Calculated properties

crystal; space group; system; functional; remark; result; experiment
HfTi₂C; Cmmm; -; PBEsol; -; compression modulus 137 GPa; -
Co2C; Pnnm; +2.4% uniaxial strain along [100], other dimensions held; PBEsol; -; lowest Γ-point phonon frequency excluding acoustic modes (imaginary reported as negative) 129.5 cm^-1; -
CuPt-ordered GaAlAs2; R3m; -; evGW0; -; calculated energy gap 2.07 eV; -
Sr3Bi2; R-3; holes; HSE06 with spin–orbit coupling; -; "absolute Seebeck coefficient S(T = 300 K) at doping level N = 1e+18 cm⁻³ 374 μV/K; absolute Seebeck coefficient S(T = 300 K) at doping level N = 1e+19 cm⁻³ 186 μV/K; absolute Seebeck coefficient S(T = 300 K) at doping level N = 1e+20 cm⁻³ 45 μV/K"; -
Zr3Au4Zn2; C2/m; -; r2SCAN; -; "d ln M/d ln V 4.85; bulk modulus 134 GPa"; -
Na₆WO₆; R3̄; -; r2SCAN; -; ΔEf -1.98 eV/atom; -
Sc₈Ru₆CoRh; Cmmm; -; PBEsol; -; DOS within ~0.4 eV of EF 0.783 states/eV per atom; -
Nb2W2Mo3; C2/m; -; r2SCAN; -; "Fermi-level DOS projected onto Nb 4d orbitals (per eV per Nb atom) 0.38; Fermi-level DOS projected onto W 5d orbitals (per eV per W atom) 0.34; Fermi-level DOS projected onto Mo 4d orbitals (per eV per Mo atom) 0.39"; -
ScB₃N₄; P4̄m2; -; PBEsol; -; lowest Γ-point phonon frequency excluding acoustic modes (imaginary reported as negative) 69.62 cm^-1; -
C₆H₁₂Cl₂GeSe₂; Cmc2₁; -; r2SCAN; -; "refractive index na (E ∥ a) 2.197; refractive index for light polarized along the b axis 1.733; nc 1.795"; -
NiAuGa₄; P4/mmm; -; r2SCAN; -; "Fermi-level DOS projected onto Ni 3d orbitals (per eV per Ni atom) 0.32; Fermi-level DOS projected onto Au 5d orbitals (per eV per Au atom) 0.077; Fermi-level DOS projected onto Ga 4s orbitals (per eV per Ga atom) 0.055; Fermi-level DOS projected onto Ga 4p orbitals (per eV per Ga atom) 0.29"; -
monoclinic MoTe₂(001)/cubic CdTe(110); -; -; r²SCAN+rVV10; this method failed a lab check: work of separation; W_sep 0.24 J/m^2; -
MoTaO₄; P2/m; -; HSE06+D3(BJ); -; net magnetic moment μ 0.50 μB/atom; -
KZn(BH₄)Cl₂(100) surface; P2₁/m; top layer a half-occupied layer of K, then H and Cl, from the bulk band edges; r2SCAN; -; surface ionization energy 5.85 eV; -
C₉H₉BrN₂O₄; P1̄; -; r²SCAN+rVV10; -; effective mass of electrons 9.50 m0; -
I4/mmm In(101) on P4/nmm SmSF(001); -; -; r²SCAN+rVV10; this method failed a lab check: work of separation; W_sep 0.490 J/m^2; -
ZnGa₂SeS₃; P1; -; r²SCAN shifted to the HSE06 gap; -; "589 nm refractive index along an indicatrix axis inclined at 30° to b 2.51; RI at 589 nm (vibration direction 34° from a) 2.51; index of refraction at 589 nm for light polarized 42° from the c-axis 2.53"; -
Pt; P6₃/mmc; -; r2SCAN; -; average interband ε₂ between 800 and 2500 nm 67; -
Ta4CN; C2/m; -; r2SCAN; -; "lightness (L*) 77; a* value 0.00; CIE 1976 b* coordinate 3; colour coordinate C* (CIELAB) 3"; -
Li₃Pm₃ZrSe₈; R3̄m; -; r²SCAN+rVV10; 4f levels left out; "energy above the hull (EAH) 23 meV per atom; crystal density 5.23 g/cm3"; -
Ca₄Mg₃Ag(104) surface; P4/mmm; top layer Ca₄Mg₃Ag, then Ca₄Mg₃Ag; r2SCAN; -; "displacement of surface calcium atoms away from the middle of the slab 0.00 Å; displacement of surface magnesium atoms away from the middle of the slab -0.08 Å; displacement of surface silver atoms away from the middle of the slab -0.33 Å"; -
B₃P₂Sb; P3m1; ε_biax = +0.75% in the (0001) plane; r2SCAN; -; relative change in the (0001) interplanar spacing -0.165 %; -
TiNbFe₄; P3̄m1; -; r2SCAN; -; net magnetic moment μ 1.33 μB/atom; -
NbSb₂; Immm; -; PBEsol; -; ΔEf 0.34 eV/atom; -
MgGeN2; Cm; at 600 K; r2SCAN; -; "3rd-order/2nd-order force ratio in percent for thermal displacements with classical statistics 20; four-phonon percentage of the total scattering rate of heat-carrying phonons 4; wave-like tunneling share of κL in percent 1"; -
Zr₄N₂TeSe; P6̄m2; -; PBEsol; -; compression modulus 160 GPa; -
Fe₂AlB₂ MAB phase; -; absolute temperature 300 K; r2SCAN; -; "3rd-order/2nd-order force ratio in percent for thermal displacements with classical statistics 13; four-phonon percentage of the total scattering rate of heat-carrying phonons 4; wave-like tunneling share of κL in percent 0.00"; -
Mo(110) on HfC(110) (rock salt structure); -; -; r²SCAN+rVV10; -; "W_sep 4.91 J/m^2; work of adhesion (lesser of the work of separation and twice the metal surface energy) 4.91 J/m^2; wetting angle 62.8 degrees; vertical distance across the interface 1.78 Å"; -
La₃MgIr; P1̄; -; r2SCAN; -; resistivity–mean free path product along the worst axis 34.7 ×10⁻¹⁶ Ω m²; -
Ti₅Co₄Cu; P4/mmm; -; r2SCAN; -; "minimum Ti–Co interatomic distance 2.59 Å; minimum Ti–Cu interatomic distance 2.64 Å"; -
LiCaCrF₆; P3̄1c; -; r²SCAN+U; -; "highest lattice vibrational frequency 643 cm^-1; frequency of the highest longitudinal optical (LO) mode at the Γ point 642 cm^-1; arithmetic mean of the phonon frequencies 303 cm^-1; Debye characteristic temperature from the first moment of the phonon spectrum 582 K; widest phononic band gap 33 cm^-1; zero-point energy 56.4 meV per atom"; -
trirutile ZnTa₂O₆; -; -; r2SCAN; -; ε(0) 39.3; ZnTa2O6 (Pbcn): static permittivity = 38 (ceramic, microwave frequency)